DFT results

When Mn2FeGa (P4/mmm) is calculated with r2SCAN (remark: doubtful: it relaxed to a cell whose proportions differ from the given one's by over 8%), the conventional cell volume is 53.53 Å³, the number of atoms in the cell is 4 and the volume per atom is 13.38 Å³.

We ran PBE+U on hexagonal CsSi$_{3}$VO$_{9}$ (P$\bar{6}$c2) and found that its conventional cell volume (Z = 2) is 401.5 Å³ and its volume per atom is 14.34 Å³.

We ran HSE06 on cubic Rb$_{3}$CrH$_{6}$ (Fm$\bar{3}$m) and found that its conventional cell volume is 696.5 Å³ and its number of formula units Z is 4.

We ran SevenNet-0 (machine-learned potential) on orthorhombic BaMg$_{5}$Ga$_{2}$ (Immm) and found that its conventional cell volume (Z = 2) is 409.0 Å³.

We ran r2SCAN on Cu2HPS4 (P1) and found that its conventional cell volume (Z = 1) is 134.3 Å³ and its volume per atom is 16.79 Å³.

We ran TPSS on orthorhombic Li$_{3}$NbTe$_{2}$S$_{2}$ (Cmm2) and found that its conventional cell volume is 521.7 Å³, its number of atoms in the cell is 16 and its volume per atom is 32.61 Å³.

When monoclinic AgAuS$_{4}$ (P2/c) is calculated with r2SCAN, the conventional cell volume is 250.9 Å³, the number of atoms in the cell is 12 and the volume per atom is 20.91 Å³.

When B2 MnAu (Pm$\bar{3}$m) is calculated with PBE, the conventional cell volume is 32.72 Å³ and the number of atoms in the cell is 2.

When orthorhombic VTaO$_{4}$ (F222) is calculated with PBEsol, the conventional cell volume is 289.7 Å³, the number of atoms in the cell is 24 and the volume per atom is 12.07 Å³.

When cubic Cu$_{2}$CdPb (Fm$\bar{3}$m) is calculated with PBEsol, the conventional cell volume (Z = 4) is 283.0 Å³.

When monoclinic Bi$_{2}$IrVTe$_{6}$ (P2$_{1}$) is calculated with r²SCAN+rVV10, the conventional cell volume (80 atoms) is 2399 Å³.

We ran PBEsol on tetragonal ZrVGe (I4/mmm) and found that its conventional cell volume (Z = 4) is 197.5 Å³.

We ran r2SCAN on BaAuInO4 (P21/m) and found that its conventional cell volume is 457.8 Å³, its number of formula units Z is 4 and its volume per atom is 16.35 Å³.

We ran r2SCAN on orthorhombic K$_{2}$PtAs$_{2}$ (Cmcm) and found that its conventional cell volume is 562.2 Å³, its number of atoms in the cell is 20 and its volume per atom is 28.11 Å³.

We ran PET-OMAD-S (machine-learned potential) on hexagonal SrLiAs (P6$_{3}$/mmc) and found that its conventional cell volume is 138.4 Å³ and its number of formula units Z is 2.

When Cu2Ga2TeS3 (C2) is calculated with PBEsol, the conventional cell volume is 322.9 Å³ and the number of formula units Z is 2.

When LaAuGe (P63/mmc) is calculated with PET-OMAD-S (machine-learned potential), the conventional cell volume (6 atoms) is 138.5 Å³.

We ran MACE-MPA-0 (machine-learned potential) on monoclinic Fe$_{6}$Ga$_{2}$Al (C2/m) and found that its conventional cell volume (Z = 2) is 225.7 Å³.

When triclinic C$_{28}$H$_{28}$CdCl$_{2}$N$_{8}$ (P$\bar{1}$) is calculated with r²SCAN+rVV10, the conventional cell volume is 668.7 Å³ and the number of formula units Z is 1.

We ran MACE-MPA-0 (machine-learned potential) on Pt2Mo-type VNi$_{2}$ (Immm) and found that its conventional cell volume (6 atoms) is 69.40 Å³.

We ran rev-vdW-DF2 on BaTiS3 (C2/m) and found that its conventional cell volume (Z = 4) is 461.1 Å³.

When bcc chromium is calculated with PBEsol, the conventional cell volume (2 atoms) is 22.24 Å³.

When hexagonal Ti$_{3}$Pd$_{2}$PtIn$_{3}$ (P$\bar{6}$2m) is calculated with MACE-MPA-0 (machine-learned potential), the conventional cell volume is 161.0 Å³ and the number of atoms in the cell is 9.

When Ta2Ti3C5 (Immm) is calculated with r²SCAN+D3(BJ)-ATM, the conventional cell volume is 209.6 Å³, the number of formula units Z is 2 and the volume per atom is 10.48 Å³.

When HfO2 (Pbca) is calculated with PBE, the conventional cell volume is 280.0 Å³, the number of atoms in the cell is 24 and the volume per atom is 11.67 Å³.

We ran r²SCAN+U on tetragonal SrY$_{5}$V$_{6}$O$_{24}$ (I$\bar{4}$m2) and found that its conventional cell volume (Z = 2) is 983.5 Å³.

When tetragonal Au$_{4}$Li (I4/mmm) is calculated with r2SCAN, the conventional cell volume (10 atoms) is 166.3 Å³ and the volume per atom is 16.63 Å³.

When tetragonal cesium tetrafluoroaurate (P4/mmm) is calculated with SG4, the conventional cell volume (Z = 1) is 119.3 Å³ and the volume per atom is 19.88 Å³.

We ran r2SCAN on tetragonal HfZr$_{2}$CN$_{2}$ (I4/mmm) and found that its conventional cell volume (12 atoms) is 146.6 Å³.

We ran HSE06 on orthorhombic MgV$_{2}$O$_{5}$ (Cmcm) and found that its conventional cell volume is 403.6 Å³, its number of atoms in the cell is 32 and its volume per atom is 12.61 Å³.

We ran PBEsol on rhombohedral FeCuP$_{2}$O$_{6}$ (R3) and found that its conventional cell volume (hexagonal axes) is 422.6 Å³, its number of atoms in the cell is 30 and its volume per atom is 14.09 Å³.

When rhombohedral CaCd$_{2}$ZnTe$_{4}$ (R3m) is calculated with PBEsol, the conventional cell volume (hexagonal axes, 24 atoms) is 825.7 Å³ and the volume per atom is 34.40 Å³.